{"compound": "cubic ZrPtPdMg", "space_group": "F-43m, no. 216", "method": "HSE06", "elastic constant C44 [GPa]": 56.63, "Poisson's ratio (Hill average)": 0.377, "longitudinal speed of sound in a polycrystal [km/s]": 4.429, "transverse speed of sound in a polycrystal [km/s]": 1.967, "elastic Debye temperature [K]": 255.9}
{"compound": "cubic TaPtGa", "space_group": "F-43m, no. 216", "method": "LDA", "elastic constant C44 [GPa]": 102.3, "Poisson's ratio (Hill average)": 0.330, "longitudinal speed of sound in a polycrystal [km/s]": 4.690, "transverse speed of sound in a polycrystal [km/s]": 2.362, "elastic Debye temperature [K]": 303.4}
{"compound": "In2Ga2Al3Sb7", "space_group": "R3m", "method": "PET-MAD-S 1.6 (machine-learned potential)", "elastic constant C44 [GPa]": 22.02, "Poisson's ratio (Hill average)": 0.277, "Vickers hardness (empirical estimate) [GPa]": 3.718, "longitudinal speed of sound in a polycrystal [km/s]": 3.997, "transverse speed of sound in a polycrystal [km/s]": 2.219, "elastic Debye temperature [K]": 234.5}
{"compound": "tetragonal Pr2HfN2S2", "space_group": "I4/mmm, no. 139", "method": "MACE-MPA-0 (machine-learned potential)", "elastic constant C44 [GPa]": 35.71, "Poisson's ratio (Hill average)": 0.267, "longitudinal speed of sound in a polycrystal [km/s]": 5.089, "transverse speed of sound in a polycrystal [km/s]": 2.869, "elastic Debye temperature [K]": 359.9}
{"compound": "tetragonal Ba5Se4Te", "space_group": "I4/m, no. 87", "system": "keeping the Sr5Se4Te lattice", "method": "PET-OMat-S (machine-learned potential)", "elastic constant C44 [GPa]": 10.01, "Poisson's ratio (Hill average)": 0.335, "longitudinal speed of sound in a polycrystal [km/s]": 4.158, "transverse speed of sound in a polycrystal [km/s]": 2.073, "elastic Debye temperature [K]": 216.6}
{"compound": "rhombohedral CoAuAg2", "space_group": "R3m, no. 160", "method": "MACE-MPA-0 (machine-learned potential)", "elastic constant C44 [GPa]": 26.95, "Poisson's ratio (Hill average)": 0.367, "longitudinal speed of sound in a polycrystal [km/s]": 3.564, "transverse speed of sound in a polycrystal [km/s]": 1.632, "elastic Debye temperature [K]": 215.5}
{"compound": "tetragonal Pd5AuP", "space_group": "P4/mmm, no. 123", "method": "PET-MAD-S 1.6 (machine-learned potential)", "elastic constant C44 [GPa]": 36.26, "Poisson's ratio (Hill average)": 0.360, "longitudinal speed of sound in a polycrystal [km/s]": 4.394, "transverse speed of sound in a polycrystal [km/s]": 2.053, "elastic Debye temperature [K]": 276.9}
{"compound": "tetragonal ZrPd4Au4", "space_group": "I4/mmm, no. 139", "method": "EAM (force field)", "elastic constant C44 [GPa]": 45.11, "Poisson's ratio (Hill average)": 0.410, "longitudinal speed of sound in a polycrystal [km/s]": 3.649, "transverse speed of sound in a polycrystal [km/s]": 1.426, "elastic Debye temperature [K]": 187.6}